Simulation summary

LiBeAs (P63/mmc); PET-OMat-S (machine-learned potential); volume of the unit cell (Z = 2) 78.75 Å³; volume per atom 13.12 Å³
Mo$_{2}$Cr intermetallic (P$\bar{3}$m1); MACE-MPA-0 (machine-learned potential); volume of the unit cell 43.52 Å³; number of formula units Z 1
Sc$_{6}$SiGeC$_{2}$ (Fm$\bar{3}$m); DFT-PBEsol; volume of the unit cell 675.9 Å³; number of formula units Z 4
ScAgIn (Amm2); DFT (r2SCAN); volume of the unit cell 125.1 Å³; number of atoms in the cell 6
ordered GaP$_{0.6}$As$_{0.4}$ (R3m); DFT (LDA); volume of the unit cell (hexagonal axes) 620.5 Å³; number of atoms in the cell 30
Hg$_{2}$SeTe (P$\bar{4}$m2); Stillinger-Weber (force field); volume of the unit cell 123.4 Å³; number of formula units Z 1; volume per atom 30.84 Å³
SnGe$_{2}$SSe$_{2}$ (P3m1); DFT-PBEsol; volume of the unit cell (12 atoms) 268.6 Å³; volume per atom 22.39 Å³
CHN5O3 (Cc); DFT (LDA); volume of the unit cell 408.2 Å³; number of formula units Z 4
YAg2Ga2 (Fmmm); BEEF-vdW; volume of the unit cell (Z = 4) 408.2 Å³
GaBAl$_{10}$N$_{12}$ (P1); PET-MAD-S 1.6+D3(BJ) (machine-learned potential); volume of the unit cell 239.4 Å³; number of formula units Z 1
cubic indium zinc sulfide (Fd$\bar{3}$m); DFT-PBEsol; volume of the unit cell 1186 Å³; number of atoms in the cell 56
Au₂ZnGeS₄ (I4̄2m, #121); LDA+U; volume of the unit cell (Z = 2) 321.4 Å³; volume per atom 20.09 Å³
In$_{6}$WO$_{12}$ (indium tungsten oxide) (R$\bar{3}$); DFT (r2SCAN); volume of the unit cell (hexagonal axes) 702.2 Å³; number of atoms in the cell 57
CaOs$_{4}$B$_{4}$ (calcium osmium boride) (P4$_{2}$/n); DFT-PBE; volume of the unit cell 229.7 Å³; number of formula units Z 2
CuInSnTe$_{4}$ (copper indium tin telluride) (I$\bar{4}$); r2SCAN+rVV10; volume of the unit cell (14 atoms) 452.6 Å³
zinc-blende aluminium phosphide (F$\bar{4}$3m); GFN1-xTB (tight binding); volume of the unit cell 172.0 Å³; number of atoms in the cell 8